Computed values

1. film of PdTe2(0001) [P-3m1] on YMg(111) [Pm-3m]: r2SCAN+rVV10 separation work 2.83 J m-2, minimum distance across the interface d_min 2.80 Å, V_CPD 2.09 eV
2. film of GeTe(100) [Fm-3m] on MoTe2(0001) [P63/mmc]: r2SCAN+rVV10 separation work 0.38 J m-2, minimum distance across the interface d_min 3.79 Å, interfacial dipole energy -0.01 eV
3. film of InTe(111) [Fm-3m] on MgB4(100) [Pnma]: r2SCAN+rVV10 (remark: this method failed a lab check: work of separation) separation work 0.73 J m-2
4. film of Ni2Si(100) [Pnma] on NdSb(100) [Fm-3m]: r2SCAN+rVV10 separation work 2.25 J m-2, minimum distance across the interface d_min 2.49 Å, V_CPD 0.583 eV
5. P42/mnm SnO2(110) on P42/mnm GeO2(100): r2SCAN+rVV10 separation work 1.39 J m-2, minimum distance across the interface d_min 1.83 Å, interfacial dipole energy -0.38 eV
6. film of Hf3Al3C5(0001) [P63/mmc] on Cu3Au(111) [Pm-3m]: r2SCAN+rVV10 separation work 2.80 J m-2, minimum distance across the interface d_min 2.43 Å, V_CPD -2.23 eV
7. P63mc BeO(11-20) on P-3m1 MgAl2C2(10-11): r2SCAN+rVV10 separation work 1.19 J m-2, minimum distance across the interface d_min 1.81 Å, interfacial dipole energy 0.243 eV
8. Cmc21 Ag2GeS3(100) on P21/c ZrO2(11-1): r2SCAN+rVV10 separation work 0.42 J m-2, minimum distance across the interface d_min 2.37 Å, interfacial dipole energy 0.25 eV
9. film of Te(10-10) [P3121] on RuSb2(010) [Pnnm], lattice match 2: r2SCAN+rVV10 separation work 0.812 J m-2, minimum distance across the interface d_min 2.59 Å, interfacial dipole energy -0.348 eV
10. film of PdTe(10-10) [P63/mmc] on Pa(110) [I4/mmm]: r2SCAN+rVV10 separation work 1.92 J m-2, minimum distance across the interface d_min 2.75 Å, V_CPD 1.29 eV
11. film of InN(11-20) [P63mc] on ZnSe(110) [F-43m]: r2SCAN+rVV10 separation work 0.771 J m-2, minimum distance across the interface d_min 1.91 Å, interfacial dipole energy -0.594 eV
12. I-42d AgInS2(103) on I-42d CuGaTe2(103): r2SCAN+rVV10 separation work 1.46 J m-2, closest atomic contact across the interface 2.28 Å, dipole at the interface 0.77 eV
13. R-3m Sr2NI(10-11) on P42/mmc PtS(110): r2SCAN+rVV10 separation work 1.27 J m-2, minimum distance across the interface d_min 1.95 Å, interfacial dipole energy -2.21 eV
14. film of Ru7B3(0001) [P63mc] on Y4C5(010) [Pbam]: r2SCAN+rVV10 separation work 4.85 J m-2, minimum distance across the interface d_min 1.54 Å, V_CPD 2.10 eV
15. F-43m BeTe(110) on Fm-3m CeO2(110): r2SCAN+rVV10 separation work 2.23 J m-2, minimum distance across the interface d_min 1.58 Å, interfacial dipole energy 1.91 eV
16. film of LuS(100) [Fm-3m] on CaTiO3(010) [Pnma]: r2SCAN+rVV10 (remark: this method failed a lab check: work of separation) separation work 2.77 J m-2